At the r2SCAN+U level, Ba2TiF6 (Pbca) shows a density of 4.94 g/cm³.

At the r2SCAN+rVV10 level, wurtzite BeO (P63mc) shows a density of 3.03 g/cm³, an energy above competing phases of -2986 meV/atom and a cohesive energy of 6.37 eV/atom. Measurements on it find a density of 3 g/cm³ (alpha, hexagonal) and a cohesive energy of 1170 kJ/mol (enthalpy of atomization).

At the r2SCAN+rVV10 level, amorphous Ge24Se76 (remark: a learned potential made the glass) shows a density of 4.12 g/cm³.

At the r2SCAN+rVV10 level, MgAs2Cl2 (P-3m1) shows a density of 3.39 g/cm³, an energy above competing phases of 11 meV/atom and a cohesive energy of 3.44 eV/atom.

According to DFT-r2SCAN, MoIr3Si5 (P3m1) has a density of 9.547 g/cm³, a mean distance to the nearest neighbour of 2.452 Å, a lattice constant a of 4.017 Å, a lattice constant c of 10.12 Å and a mean distance from the Ir site to its 8 nearest neighbours of 2.484 Å.

At the r2SCAN+rVV10 level, RbAg6Cl12 (R-3) shows a density of 4.19 g/cm³, an energy above competing phases of 19 meV/atom, a cohesive energy of 2.66 eV/atom and a states at Fermi level of 0.53 per eV per atom.

According to r2SCAN+rVV10, a-Sn0.43Zn0.34Ga0.23O1.545 (remark: a learned potential made the glass) has a density of 6.031 g/cm³, a Young's modulus of 111.436 GPa, a mean coordination of the cations of 5.072, a mean bond length of 2.011 Å and a formation energy of -1.756 eV/atom.

According to DFT-r2SCAN, Mg2Ge (P4/nmm) has a density of 3.320 g/cm³, a mean distance to the nearest neighbour of 2.697 Å, a lattice constant a of 4.188 Å, a lattice constant c of 6.914 Å and a shortest distance from Mg to another atom of 2.674 Å. In experiments on Mg2Ge (antifluorite, Fm-3m), the density is 3.08 g/cm³.

According to DFT-r2SCAN, KCo2P2 (I4/mmm) has a density of 4.15 g/cm³, an energy above competing phases of -84 meV/atom, a cohesive energy of 4.00 eV/atom and a states at Fermi level of 0.34 per eV per atom.

At the r2SCAN+rVV10 level, a-Ge0.08P0.07Se0.54S0.31 (remark: a learned potential made the glass) shows a density of 3.40 g/cm³.

According to r2SCAN+rVV10, AlGeAsO6 (P312) has a density of 5.54 g/cm³ and a cohesive energy of 5.16 eV/atom.

At the r2SCAN+rVV10 level, a-Sn0.74Si0.26O2 (remark: a learned potential made the glass) shows a density of 5.419 g/cm³, a Young's modulus of 101.850 GPa, a mean coordination of the cations of 5.296, a mean bond length of 1.978 Å and a formation energy of -2.001 eV/atom.

According to DFT-r2SCAN, gamma-Sb2O3 has a density of 5.58 g/cm³, an energy above competing phases of 33 meV/atom and a cohesive energy of 4.09 eV/atom. In experiments on Sb2O3 (orthorhombic (valentinite), Pccn), the density is 5.67 g/cm³ (298 K). In experiments on Sb2O3 (phase not stated), the cohesive energy is 4.14 eV per atom (heats of formation).

At the DFT-r2SCAN level, CaMg2Pd (Cmcm) shows a density of 3.51 g/cm³, an energy above competing phases of -10 meV/atom, a cohesive energy of 2.88 eV/atom and a states at Fermi level of 0.54 per eV per atom.

At the r2SCAN+rVV10 level, amorphous silicon calcium aluminum oxynitride (Ca/(Si+Ca+Al) = 0.22, Al/(Si+Ca+Al) = 0.16, N/(N+O) = 0.59) (remark: a learned potential made the glass) shows a density of 2.936 g/cm³, a Young's modulus of 139.386 GPa, a mean coordination of the cations of 4.487, a mean bond length of 1.953 Å and a formation energy of -1.978 eV/atom.

According to DFT-PBEsol, Sc3O4 (Fd-3m) has a density of 3.87 g/cm³, an energy above competing phases of 88 meV/atom and a states at Fermi level of 0.60 per eV per atom.